tetragonal Nb2OsPtSn2 [P-4m2, no. 115] by PET-OMAD, Reuss's bound at 300 K (on a structure that the potential relaxed and DFT didn't) → Reuss-averaged bulk modulus B_R at 300 K (ML potential) 161 GPa
trigonal Ba2H3I [P-3m1, no. 164] by PET-OMAD, Reuss's bound at 300 K (on a structure that the potential relaxed and DFT didn't) → Reuss-averaged bulk modulus B_R at 300 K (ML potential) 26 GPa
tetragonal CaLaSi4Tc4 [P4/mmm, no. 123] by a learned potential, Reuss's bound at 300 K, on a structure that the potential relaxed and DFT didn't → Reuss-averaged bulk modulus B_R at 300 K (ML potential) 128.2 GPa
orthorhombic As3Lu2Pd3Sc [Amm2, no. 38] by a learned potential, Reuss's bound at 300 K, on a structure that the potential relaxed and DFT didn't → Reuss-averaged bulk modulus B_R at 300 K (ML potential) 122.4 GPa